{"formula": "substitutional Zn on the Ge site at the GaAs/Ge(001) interface", "case": "1.55×10¹⁴ per cm²", "xc": "HSE06", "segregation energy (from the interior of Ge) [eV]": -0.71}
{"formula": "TaCr2", "sg": "No. 227", "case": "-1% uniaxial strain along [111]", "xc": "LDA", "density of states within about 0.2 eV of the Fermi level [states/eV per atom]": 1.060}
{"formula": "Cu2CoF8", "sg": "No. 2", "xc": "r2SCAN+U+rVV10", "electron mass (at 8° from [10−1]) [m_e]": 19, "electron mass (at 9° from the normal to the ac plane) [m_e]": 26}
{"formula": "La3GeS6", "sg": "Cmc21", "xc": "r2SCAN+rVV10 shifted to the HSE06 gap", "refractive index at 589 nm (along a)": 2.76, "refractive index at 589 nm (along b)": 2.67, "refractive index at 589 nm (along c)": 3.12}
{"formula": "RbKHf4Sb4ON", "sg": "No. 123", "xc": "r2SCAN", "volume [Å³/atom]": 26.4}
{"formula": "Nb3CrRu2", "sg": "No. 65", "xc": "r2SCAN", "states at the Fermi level per eV per atom of its element (Nb 4d)": 0.50, "states at the Fermi level per eV per atom of its element (Cr 3d)": 0.31, "states at the Fermi level per eV per atom of its element (Ru 4d)": 0.39}
{"formula": "Cu4CdZnSn2S8", "sg": "No. 111", "xc": "r2SCAN", "hole mass (in the ab plane) [m_e]": 0.79, "hole mass (along c) [m_e]": 0.95}
{"formula": "Sc3Zr3MnBi2", "sg": "P-62m", "xc": "r2SCAN", "quadrupole coupling size (Zr) [MHz]": 9.51, "highest NQR line (Zr) [MHz]": 2.54, "field gradient Vzz (Mn) [×10²¹ V/m²]": -1.54, "field gradient's asymmetry (Mn)": 0.05, "quadrupole coupling size (Mn) [MHz]": 12.3, "highest NQR line (Mn) [MHz]": 3.68}
{"formula": "CuGeAsSe", "sg": "No. 160", "xc": "PBEsol", "bulk modulus [GPa]": 72}
{"formula": "WO3", "sg": "No. 60", "case": "at 8 GPa", "xc": "r2SCAN", "computed band gap [eV]": 2.04, "experiment": "WO3 (P21/c) at ambient pressure: band gap = 2.8 eV (approximate)"}
{"formula": "Ti9Ru15Ge8", "sg": "F-43m", "xc": "r2SCAN", "largest atomic moment [μB]": 1.10, "magnetisation [T]": 0.06, "size of the spin polarisation at Fermi level [%]": 76, "lead of parallel spins over the best other order [meV per magnetic atom]": 9}
{"formula": "BAl3P3As", "sg": "Pmm2", "xc": "LDA", "longitudinal speed of sound in a polycrystal [km/s]": 7.565, "transverse speed of sound in a polycrystal [km/s]": 4.238, "elastic Debye temperature [K]": 533.6}
{"formula": "K2As2P", "sg": "No. 69", "xc": "r2SCAN", "r2SCAN gap without the coupling [eV]": 0.69}
{"formula": "BaSrZn2SiAl", "sg": "No. 156", "xc": "r2SCAN", "resistivity from phonons at 300 K (in the basal plane) [μΩ cm]": 41.60, "resistivity from phonons at 300 K (along c) [μΩ cm]": 681.1, "electron-phonon coupling constant λ": 0.685, "electrons' mean free path at 300 K [nm]": 4.706}
{"formula": "Na6WP4", "sg": "No. 186", "case": "at 600 K", "xc": "r2SCAN", "lattice thermal conductivity (a) [W/(m K)]": 1.0, "lattice thermal conductivity (b) [W/(m K)]": 1.0, "lattice thermal conductivity (c) [W/(m K)]": 1.2}
{"formula": "Si0.507B0.493:H glass (25 at.% H, mass density 2.259 g cm⁻³)", "xc": "r2SCAN with HSE06's shift", "remark": "a learned potential made the glass; this method failed a lab check: refractive index", "refractive index at 633 nm": 3.569}